DFT results

crystal, symmetry, functional, result
CdZnSi2As4, I-4, DFT (r2SCAN), electric field gradient V_zz at As -13.9 ×10²¹ V/m²; EFG asymmetry (As) 0.81; magnitude of the As quadrupole coupling constant 104 MHz; frequency of the uppermost As NQR line 57.5 MHz
LiLa4RhO8, Cmmm, DFT (r2SCAN), electric field gradient V_zz at Li 0.42 ×10²¹ V/m²; EFG asymmetry (Li) 0.00; magnitude of the Li quadrupole coupling constant 0.401 MHz; frequency of the uppermost Li NQR line 0.201 MHz; electric field gradient V_zz at Rh 13.9 ×10²¹ V/m²; EFG asymmetry (Rh) 0.19
Ti3Fe4Zn, P4/mmm, DFT (r2SCAN), electric field gradient V_zz at Zn -0.75 ×10²¹ V/m²; EFG asymmetry (Zn) 0.00; magnitude of the Zn quadrupole coupling constant 2.22 MHz; frequency of the uppermost Zn NQR line 0.667 MHz
orthorhombic CuGeO3, -, r2SCAN+rVV10, electric field gradient V_zz at Cu -11.7 ×10²¹ V/m²; EFG asymmetry (Cu) 0.16; magnitude of the Cu quadrupole coupling constant 62.1 MHz; frequency of the uppermost Cu NQR line 31.2 MHz; electric field gradient V_zz at Ge -3.67 ×10²¹ V/m²; EFG asymmetry (Ge) 0.14
YPd12B4, Im-3, DFT (r2SCAN), electric field gradient V_zz at Y 0.00 ×10²¹ V/m²; electric field gradient V_zz at Pd -2.70 ×10²¹ V/m²; EFG asymmetry (Pd) 0.50; magnitude of the Pd quadrupole coupling constant 43.0 MHz; frequency of the uppermost Pd NQR line 12.3 MHz; electric field gradient V_zz at B 0.10 ×10²¹ V/m²
AgAuAl2Te4, I-4, r2SCAN+rVV10, electric field gradient V_zz at Ag 2.17 ×10²¹ V/m²; EFG asymmetry (Ag) 0.00; electric field gradient V_zz at Te -18.1 ×10²¹ V/m²; EFG asymmetry (Te) 0.59
Cu3FeCmTi3O12, R-3, r2SCAN+U, electric field gradient V_zz at Cu -11.1 ×10²¹ V/m²; EFG asymmetry (Cu) 0.22; magnitude of the Cu quadrupole coupling constant 58.9 MHz; frequency of the uppermost Cu NQR line 29.7 MHz; electric field gradient V_zz at Fe -0.88 ×10²¹ V/m²; EFG asymmetry (Fe) 0.00
Li3Y2AlS6, C2/m, DFT (r2SCAN), electric field gradient V_zz at Y 2.15 ×10²¹ V/m²; EFG asymmetry (Y) 0.09; electric field gradient V_zz at Al -0.31 ×10²¹ V/m²; EFG asymmetry (Al) 0.46; magnitude of the Al quadrupole coupling constant 1.11 MHz; frequency of the uppermost Al NQR line 0.322 MHz
RaTiO3, Pm-3m, DFT (r2SCAN), electric field gradient V_zz at Ra 0.00 ×10²¹ V/m²; electric field gradient V_zz at Ti 0.00 ×10²¹ V/m²; electric field gradient V_zz at O 3.73 ×10²¹ V/m²; EFG asymmetry (O) 0.00; magnitude of the O quadrupole coupling constant 2.31 MHz; frequency of the uppermost O NQR line 0.693 MHz
KTlGe2O6, C2/c, DFT (r2SCAN), electric field gradient V_zz at Ge -7.56 ×10²¹ V/m²; EFG asymmetry (Ge) 0.30; magnitude of the Ge quadrupole coupling constant 35.8 MHz; frequency of the uppermost Ge NQR line 5.93 MHz
ZrCu2, P6/mmm, DFT (r2SCAN), electric field gradient V_zz at Zr 6.48 ×10²¹ V/m²; EFG asymmetry (Zr) 0.00; magnitude of the Zr quadrupole coupling constant 27.6 MHz; frequency of the uppermost Zr NQR line 8.27 MHz; electric field gradient V_zz at Cu 5.86 ×10²¹ V/m²; EFG asymmetry (Cu) 0.00
MgPd8Pt2, C2/m, DFT (r2SCAN), electric field gradient V_zz at Mg 0.14 ×10²¹ V/m²; EFG asymmetry (Mg) 0.44; magnitude of the Mg quadrupole coupling constant 0.674 MHz; frequency of the uppermost Mg NQR line 0.195 MHz